DFT results

According to r²SCAN+U+rVV10, TlCrSnCl6 [P312, no. 149] has a shortest Cr–Cl bond length of 2.37 Å, a shortest Sn–Cl bond length of 2.83 Å and a shortest Tl–Cl bond length of 3.13 Å. According to r²SCAN, CaCu3Ga2 [Cmcm, no. 63] has a shortest Cu–Ga bond length of 2.44 Å, a shortest Cu–Cu distance of 2.45 Å and a shortest Ca–Cu bond length of 3.07 Å. According to r²SCAN+U, FeGaSbO6 [C2/c] has a shortest Ga–O bond length of 1.94 Å, a shortest Sb–O bond length of 1.95 Å and a shortest Fe–O bond length of 1.99 Å. At the r²SCAN level, Ti3Fe2Pd2As4 [Pm, no. 6] shows a shortest Fe–As bond length of 2.41 Å, a shortest Pd–As bond length of 2.44 Å and a shortest Ti–As bond length of 2.49 Å. At the r²SCAN level, Y3Cu5Al6 [Pmmn, no. 59] shows a shortest Cu–Al bond length of 2.50 Å, a shortest Cu–Cu distance of 2.65 Å and a shortest Y–Cu bond length of 2.92 Å. At the r²SCAN+rVV10 level, C13H8N3O7Re [P-1, no. 2] shows a shortest Re–C bond length of 1.89 Å. According to r²SCAN, Y2MnGe2 [C2/m] has a shortest Mn–Ge bond length of 2.50 Å, a shortest Ge–Ge distance of 2.59 Å and a shortest Y–Ge bond length of 2.95 Å. According to r²SCAN+rVV10, C30H26Cu3N4O10 [P-1] has a shortest H–O bond length of 0.98 Å, a shortest H–C bond length of 1.08 Å, a shortest C–O bond length of 1.29 Å, a shortest N–C bond length of 1.30 Å, a shortest C–C distance of 1.37 Å and a shortest Cu–O bond length of 1.88 Å. According to r²SCAN, Y2RuInC [P4/mmm, no. 123] has a shortest Ru–C bond length of 1.97 Å, a shortest Y–C bond length of 2.51 Å and a shortest Y–In bond length of 3.19 Å. At the r²SCAN level, BaPdAuZn [R3m, no. 160] shows a shortest Pd–Zn bond length of 2.62 Å, a shortest Au–Zn bond length of 2.68 Å and a shortest Ba–Pd bond length of 3.31 Å. At the r²SCAN level, Ta6CrAl [Pm-3, no. 200] shows a shortest Ta–Ta distance of 2.55 Å, a shortest Ta–Cr bond length of 2.88 Å and a shortest Ta–Al bond length of 2.89 Å. At the r²SCAN level, ZrVSi [I4/mmm, no. 139] shows a shortest V–Si bond length of 2.59 Å and a shortest Zr–Si bond length of 2.72 Å. At the r²SCAN level, MgZrIrAl [F-43m] shows a shortest Mg–Al bond length of 2.78 Å, a shortest Mg–Zr bond length of 2.78 Å and a shortest Zr–Ir bond length of 2.78 Å. At the r²SCAN+rVV10 level, Cs2RbAg3P2 [R-3m, no. 166] shows a shortest Ag–P bond length of 2.44 Å, a shortest Cs–P bond length of 3.48 Å and a shortest Cs–Rb bond length of 3.95 Å. According to r²SCAN, Nb4Mo2Al3C3 [C2/c] has a shortest Mo–C bond length of 2.13 Å, a shortest Nb–C bond length of 2.17 Å and a shortest Mo–Al bond length of 2.78 Å. According to r²SCAN, BaCa6O(AsO4)4 [R-3m] has a shortest As–O bond length of 1.67 Å, a shortest Ca–O bond length of 2.35 Å and a shortest Ba–O bond length of 2.82 Å. According to r²SCAN, CrMnZn2 [Pm, no. 6] has a shortest Zn–Zn distance of 2.53 Å and a shortest Cr–Mn bond length of 2.59 Å. At the r²SCAN level, Sr11In3Al4 [Fm-3m, no. 225] shows a shortest Al–Al distance of 2.72 Å, a shortest Sr–Al bond length of 3.44 Å, a shortest Sr–In bond length of 3.56 Å and a shortest Sr–Sr distance of 3.99 Å. According to r²SCAN, SrGa2S4 [Cccm, no. 66] has a shortest Ga–S bond length of 2.26 Å and a shortest Sr–S bond length of 3.12 Å. According to r²SCAN, Pd5Pt6Au [Immm, no. 71] has a shortest Pd–Pt bond length of 2.76 Å, a shortest Pt–Pt distance of 2.76 Å and a shortest Pd–Au bond length of 2.77 Å. According to r²SCAN, Ruddlesden-Popper Sr2ZrO4 has a shortest Zr–O bond length of 2.06 Å and a shortest Sr–O bond length of 2.39 Å. At the r²SCAN level, Na2NpO3 [C2/m, no. 12] shows a shortest Np–O bond length of 2.25 Å and a shortest Na–O bond length of 2.38 Å. At the r²SCAN level, NbPd2Pt [Pmmn] shows a shortest Nb–Pt bond length of 2.72 Å and a shortest Pd–Pd distance of 2.75 Å. According to r²SCAN+rVV10, C6H9O9P3 [P-1, no. 2] has a shortest H–O bond length of 1.00 Å, a shortest C–H bond length of 1.08 Å, a shortest C–C distance of 1.39 Å and a shortest P–O bond length of 1.50 Å. According to r²SCAN, CrMn2Fe [P4/mmm] has a shortest Cr–Mn bond length of 2.53 Å and a shortest Mn–Fe bond length of 2.53 Å. At the r²SCAN level, TaFeRh2 [P4/mmm, no. 123] shows a shortest Fe–Rh bond length of 2.69 Å and a shortest Ta–Rh bond length of 2.69 Å. At the r²SCAN+rVV10 level, Ca5Ge2Sb2 [Cmce, no. 64] shows a shortest Ge–Ge distance of 2.46 Å and a shortest Ca–Sb bond length of 3.13 Å. At the r²SCAN level, Ni3CoSe4 [P-43m, no. 215] shows a shortest Ni–Se bond length of 2.31 Å and a shortest Co–Se bond length of 2.33 Å. At the r²SCAN level, Ti2In [I4/mmm, no. 139] shows a shortest Ti–Ti distance of 2.79 Å and a shortest Ti–In bond length of 2.94 Å. According to r²SCAN, NiIrZn [I4mm, no. 107] has a shortest Ni–Ir bond length of 2.54 Å and a shortest Ni–Zn bond length of 2.56 Å. According to r²SCAN+rVV10, CsAgPu2S4 [Cmcm, no. 63] has a shortest Ag–S bond length of 2.50 Å, a shortest Pu–S bond length of 2.79 Å and a shortest Cs–S bond length of 3.31 Å. At the r²SCAN level, Ca2Rh3IrSn4 [P-4m2, no. 115] shows a shortest Rh–Sn bond length of 2.59 Å, a shortest Ir–Sn bond length of 2.62 Å and a shortest Ca–Sn bond length of 3.36 Å.